Q: What does r2SCAN meta-GGA give for Sr incorporated on the Ba sublattice (Sr_Ba) in BaIn4Ga3 (space group P4/mmm) (1 in 4)?
A: The substitutional energy is 0.51 eV.

Task: estimate the MACE-MPA-0 (machine-learned potential) result for Co incorporated on the Ni sublattice (Co_Ni) (site 3 of 3) in La2Ni3P4 (space group P-4m2) (1 in 12).
Answer: substitutional energy 0.33 eV

Q: What does r2SCAN meta-GGA give for Sn substituting for Ga in In2Ga2P3As (space group Fmm2) (1 in 8) (remark: doubtful)?
A: The substitutional energy is 1.59 eV.

Q: What does DFT (PBEsol) give for Hf on a lattice site (Hf_Au) in Au (space group Fm-3m) (1 in 27) (remark: doubtful)?
A: The substitutional energy is -1.60 eV.

Task: estimate the mBEEF result for Ir incorporated on the Co sublattice (Ir_Co) (11-fold site) in CaCo6As4 (space group P-6m2) (1 in 18) (remark: doubtful: it includes the strain energy of another functional's geometry).
Answer: substitutional energy -0.10 eV

Q: What does PET-MAD-S 1.6 (machine-learned potential) give for F incorporated on the Cl sublattice (F_Cl) in a sheet of CdClI (1 in 12)?
A: The substitutional energy is -1.47 eV.

Q: What does PET-MAD-S 1.6 (machine-learned potential) give for F substituting for B in alpha-MoB2 (space group P6/mmm) (1 in 16)?
A: The substitutional energy is 0.95 eV.

Task: estimate the HSE06 hybrid DFT result for Zn incorporated on the In sublattice (Zn_In) (6-fold site) in Ni3AgIn2 (space group P-6m2) (1 in 12).
Answer: substitutional energy 0.69 eV